Computed values

## CaAl2Se4 (space group R-3m)
r²SCAN results
total magnetic moment per formula unit: 0.00 μB

## Mn$_6$FeGaN$_2$ (space group Fm$\bar{3}$m, no. 225)
GGA-PBEsol results
total magnetic moment per formula unit: 0.43 μB

## Rb$_2$BiF$_5$ (space group Cmcm, no. 63)
r²SCAN results
total magnetic moment per formula unit: 0.00 μB

## Ga$_3$Se$_4$ (space group P$\bar{1}$, no. 2)
r2SCAN+rVV10 results
total magnetic moment per formula unit: 0.00 μB

## TaMn$_3$Pd$_{12}$ (space group P4/mmm, no. 123)
GGA-PBEsol results
total magnetic moment per formula unit: 13.27 μB

## YNi4PSe4 (space group P3)
r2SCAN+rVV10 results
remark: the magnetic order is undecided
total magnetic moment per formula unit: 0.35 μB

## Tl$_6$SnI$_{10}$ (space group R3, no. 146)
r2SCAN+rVV10 results
total magnetic moment per formula unit: 0.00 μB

## HfFe$_2$ (space group Fd$\bar{3}$m, no. 227)
r²SCAN results
total magnetic moment per formula unit: 3.65 μB

## Re$_3$As$_7$ (space group Im$\bar{3}$m, no. 229)
r²SCAN results
total magnetic moment per formula unit: 0.00 μB

## RbTa$_8$B$_2$Te$_8$ (space group Cm, no. 8)
r²SCAN results
total magnetic moment per formula unit: 0.00 μB

## Zn(OH)$_2$·H$_2$O (space group Pc, no. 7)
r²SCAN results
total magnetic moment per formula unit: 0.00 μB

## BaMgMnO$_4$ (space group I4mm, no. 107)
r²SCAN results
total magnetic moment per formula unit: 0.00 μB

## Mn$_2$Au$_4$Ni$_3$ (space group C2/m, no. 12)
r²SCAN results
remark: another spin order may be lower
total magnetic moment per formula unit: 9.91 μB

## Co$_5$PdAl$_6$ (space group Cmmm, no. 65)
r²SCAN results
remark: another spin order may be lower
total magnetic moment per formula unit: 2.48 μB

## wolframite-type scandium tantalate
r²SCAN results
total magnetic moment per formula unit: 0.00 μB

## Zr$_6$C$_5$As$_2$ (space group P$\bar{3}$m1, no. 164)
r²SCAN results
total magnetic moment per formula unit: 0.00 μB

## CoNi$_3$Cu$_2$ (space group P4mm, no. 99)
GGA-PBEsol results
remark: another spin order may be lower
total magnetic moment per formula unit: 2.95 μB

## V$_2$N (divanadium nitride) (space group Pnnm, no. 58)
r²SCAN results
total magnetic moment per formula unit: 0.00 μB

## LiFe$_6$PdN$_2$ (space group Immm, no. 71)
r²SCAN results
total magnetic moment per formula unit: 16.77 μB

## TlSc$_2$S$_3$ (space group P$\bar{3}$m1, no. 164)
r2SCAN+rVV10 results
total magnetic moment per formula unit: 0.00 μB

## CaBi$_2$Te$_4$ (space group R$\bar{3}$m, no. 166)
HSE06+D3 results
total magnetic moment per formula unit: 0.00 μB

## Ba2AgO2Cl (space group R-3m)
r2SCAN+rVV10 results
total magnetic moment per formula unit: 0.00 μB

## MnHg$_2$Sn$_2$ (space group Fmmm, no. 69)
GGA-PBEsol results
remark: another spin order may be lower
total magnetic moment per formula unit: 0.88 μB

## β′-Ni$_2$TiAl
r²SCAN results
total magnetic moment per formula unit: 0.00 μB

## BaCuO$_2$ (barium cuprate) (space group P6/mmm, no. 191)
r2SCAN+U results
total magnetic moment per formula unit: 0.33 μB

## NiRhIn2 (space group P4/mmm)
r2SCAN+rVV10 results
total magnetic moment per formula unit: 0.00 μB

## Li$_6$AmO$_6$ (space group R$\bar{3}$m, no. 166)
r²SCAN results
total magnetic moment per formula unit: 0.00 μB

## LuPaPt$_2$ (space group Fm$\bar{3}$m, no. 225)
r²SCAN results
remark: the magnetic order is undecided
total magnetic moment per formula unit: 0.55 μB

## HfCu4Ag (space group F-43m)
r²SCAN results
total magnetic moment per formula unit: 0.00 μB

## HfSnO$_4$ (space group Cmmm, no. 65)
r²SCAN results
total magnetic moment per formula unit: 0.00 μB

## rock-salt aluminum nitride
HSE06+D3 results
total magnetic moment per formula unit: 0.00 μB

## La3LuCo4Sn2 (space group Amm2)
r²SCAN results
remark: doubtful: it relaxed to a cell whose proportions differ from the given one's by over 8%; another spin order may be lower
total magnetic moment per formula unit: 3.75 μB